DFT results

PaSe2Br (space group P21/m)
functional: optB86b-vdW
net moment per formula unit: 0.00 μB

CrNiAs (space group P-62m)
functional: DFT (r2SCAN)
net moment per formula unit: 3.2 μB

TaWCo3Al3 (space group Pmm2)
functional: DFT (PBEsol)
remark: another spin order may be lower
net moment per formula unit: 0.73 μB

CsPt2Se3 (space group R-3m)
functional: DFT (r2SCAN)
net moment per formula unit: 0.00 μB

FeSbO4 (space group P21/c)
functional: r2SCAN+U
net moment per formula unit: 0.00 μB

Tl4Cr2F2ICl5 (space group C2/m)
functional: HISS
remark: another spin order may be lower
net moment per formula unit: 8.00 μB

Na2MgPuS4 (space group P2/m)
functional: DFT (r2SCAN)
net moment per formula unit: 0.00 μB

rock salt lanthanum phosphide
functional: DFT (PBE)
net moment per formula unit: 0.00 μB